Calculated properties

r2SCAN + SOC gives Ag5AsSe4 [P1] (remark: The undoped crystal's own electrons and holes change the coefficient by 10 μV/K or more up to 10¹⁸ per cm³ at 900 K, and the second set's often at heavier doping and lower temperature too. Those values hang on the gap, and on giving electrons and holes the same relaxation time. r2SCAN usually makes a gap too narrow. HSE06 gives these bands a gap of 1.52 eV) a Seebeck coefficient along the maximum-conductivity direction at zero doping and T = 600 K of -218 uV/K, a Seebeck coefficient along the maximum-conductivity direction at zero doping and T = 900 K of -196 uV/K, a S (undoped, second-best conducting axis, 600 K) of -810 uV/K, a S (undoped, second-best conducting axis, 900 K) of -583 uV/K, a Seebeck coefficient α without doping (third most conductive axis, T = 600 K) of -387 uV/K and a Seebeck coefficient α without doping (third most conductive axis, T = 900 K) of -337 uV/K. r2SCAN + SOC gives SrMgSn [Pnma] (remark: The undoped crystal's own electrons and holes change the coefficient by 10 μV/K or more up to 10¹⁹ per cm³ at 300 K, up to 10²⁰ at 600 K and up to 10²⁰ at 900 K, and the second set's often at heavier doping and lower temperature too. Those values, of which some even have their sign reversed, hang on the overlap, and on giving electrons and holes the same relaxation time. r2SCAN can close a real gap. HSE06 gives these bands no gap) an intrinsic c-axis thermopower at 300 K of -52 uV/K, an intrinsic c-axis thermopower at 600 K of -35 uV/K and an intrinsic c-axis thermopower at 900 K of -23 uV/K. r2SCAN + SOC predicts that tetragonal BeSnSb₂ [No. 122] (remark: The undoped crystal's own electrons and holes change the coefficient by 10 μV/K or more up to 10¹⁹ per cm³ at 300 K, up to 10¹⁹ at 600 K and up to 10²⁰ at 900 K, and the second set's often at heavier doping and lower temperature too. Those values hang on the gap, and on giving electrons and holes the same relaxation time. r2SCAN usually makes a gap too narrow. HSE06 gives these bands a gap of 0.37 eV) has a thermoelectric power of the undoped crystal parallel to the a axis at 300 K of -47 uV/K, a thermoelectric power of the undoped crystal parallel to the a axis at 600 K of -37 uV/K, a thermoelectric power of the undoped crystal parallel to the a axis at 900 K of -33 uV/K, an intrinsic c-axis thermopower at 300 K of 145 uV/K, an intrinsic c-axis thermopower at 600 K of 159 uV/K and an intrinsic c-axis thermopower at 900 K of 154 uV/K. r2SCAN + SOC gives orthorhombic Sr₂HfS₄ [No. 55] a thermopower S (undoped, T = 900 K) of -259 uV/K.